First-principles data

## CuBe2BS4 [Pmn21, no. 31], temperature: 300
HSE06 results
maximum directional lattice thermal conductivity κ_lat at T = 300 K (BTE with HSE06 force constants): 19.44 W m-1 K-1
orientation-averaged phonon thermal conductivity at 300 K excluding phonon-isotope scattering (BTE with the HSE06 hybrid functional): 17.62 W m-1 K-1
relative weight of the four-phonon channel in the scattering of phonons that carry heat, from HSE06-based Boltzmann transport at 300 K: 5.4 %
phonon MFP at 50% of cumulative κL at 300 K from the HSE06 Boltzmann transport equation: 321.6 nm
a-axis lattice thermal conductivity at 300 K (BTE, HSE06): 16.39 W m-1 K-1
BTE-calculated LTC along the b axis at 300 K using HSE06: 16.28 W m-1 K-1

## zinc-blende ZnS [F-43m, no. 216]
HSE06 results
maximum directional lattice thermal conductivity κ_lat at T = 300 K (BTE with HSE06 force constants): 35.43 W m-1 K-1

## Ba2Hf7O16 [R-3, no. 148]
HSE06 results
maximum directional lattice thermal conductivity κ_lat at T = 300 K (BTE with HSE06 force constants): 5.97 W m-1 K-1

## cubic Y2O3, temperature: 300
HSE06 results
maximum directional lattice thermal conductivity κ_lat at T = 300 K (BTE with HSE06 force constants): 12.93 W m-1 K-1
orientation-averaged phonon thermal conductivity at 300 K excluding phonon-isotope scattering (BTE with the HSE06 hybrid functional): 13.02 W m-1 K-1
relative weight of the four-phonon channel in the scattering of phonons that carry heat, from HSE06-based Boltzmann transport at 300 K: 2.0 %
phonon MFP at 50% of cumulative κL at 300 K from the HSE06 Boltzmann transport equation: 126.2 nm
a-axis lattice thermal conductivity at 300 K (BTE, HSE06): 12.93 W m-1 K-1
BTE-calculated LTC along the b axis at 300 K using HSE06: 12.93 W m-1 K-1
experiment: thermal conductivity 13.6 W/(m K) (single crystal)

## GaSnVO5 [P-1, no. 2], temperature: 300
HSE06 results
remark: without scattering by spins
maximum directional lattice thermal conductivity κ_lat at T = 300 K (BTE with HSE06 force constants): 33.22 W m-1 K-1
orientation-averaged phonon thermal conductivity at 300 K excluding phonon-isotope scattering (BTE with the HSE06 hybrid functional): 18.63 W m-1 K-1
a-axis lattice thermal conductivity at 300 K (BTE, HSE06): 33.21 W m-1 K-1
BTE-calculated LTC along the b axis at 300 K using HSE06: 9.76 W m-1 K-1
c-axis lattice thermal conductivity at 300 K from the Boltzmann transport equation with HSE06: 12.80 W m-1 K-1

## Sr4ZrO6 [R-3c, no. 167]
HSE06 results
maximum directional lattice thermal conductivity κ_lat at T = 300 K (BTE with HSE06 force constants): 3.61 W m-1 K-1

## Li3TaO4 [P2/c, no. 13]
HSE06 results
maximum directional lattice thermal conductivity κ_lat at T = 300 K (BTE with HSE06 force constants): 3.15 W m-1 K-1